r2SCAN gives ordered AuIn0.5Ga0.5O3 [C2/c, #15] a bulk modulus B of 160 GPa.
r2SCAN gives CoMgLa2 [C2/m, #12] an EFG tensor eigenvalue V_zz for Mg of -1.53 ×10²¹ V/m², an EFG asymmetry parameter η at the Mg site of 0.02, a Mg quadrupolar coupling constant C_Q (absolute value) of 7.37 MHz, a highest nuclear quadrupole resonance frequency of magnesium of 2.21 MHz, an EFG tensor eigenvalue V_zz for Co of -8.46 ×10²¹ V/m² and an EFG asymmetry parameter η at the Co site of 0.47.
r2SCAN predicts that In2Pt3Pd2 [C2/m, #12] has a volume-normalised absorption cross-section of a small spherical particle in water over 400–700 nm of 20 μm²/μm³ and a volume-normalised absorption cross-section of a small spherical particle in water over 700–1350 nm of 5.1 μm²/μm³.
r2SCAN predicts that NiCoNb4 [P4/mcc, #124] has a L* of 82, an a* of 2, a b* (CIELAB color) of 2 and a chroma (C*_ab) of 3.
r2SCAN+rVV10 gives Co2FeAl(100) on a VN(100) substrate a shortest nearest-neighbor distance across the interface of 1.86 Å and a CPD of 0.42 eV.
r2SCAN+rVV10 gives Mo2WHfTe8 [C2, #5] a lowest q = 0 optical phonon frequency ν_opt (minus sign if imaginary) of 55.76 cm⁻¹.
r2SCAN predicts that Fe4NbY [F-43m, #216] has a G of 69.5 GPa, a Young's modulus of 174 GPa, a Poisson's ratio (μ) of 0.25, a calculated density of 7.40 g/cm³, a bulk modulus (K) of 118 GPa and an A^U of 0.07.
HSE06 with spin–orbit coupling gives PtGeSe3 [C2/m, #12] an intrinsic carrier conc. (T = 900 K) of 1.2e+16 cm^-3.
r2SCAN predicts that Mn4Sm3SrO12 [Pm, #6] has a bulk modulus B of 186 GPa.
LDA predicts that CaF2-type nickel disilicide has a lowest q = 0 optical phonon frequency ν_opt (minus sign if imaginary) of 314.1 cm⁻¹.
r2SCAN+rVV10 with HSE06 band edges gives a CsF(100)/ZnSnAs2(100) heterostructure a valence band offset of CsF with respect to ZnSnAs2 of -4.78 eV and a conduction band offset of CsF with respect to ZnSnAs2 of 1.92 eV.
r2SCAN+rVV10 gives BaTeSe [Cc, #9] a hole eff. mass (b direction) of 0.63 mₑ, a hole eff. mass (6° from bc-plane normal) of 1.9 mₑ and a hole effective mass at 6 degrees from the crystallographic c direction of 7.1 mₑ.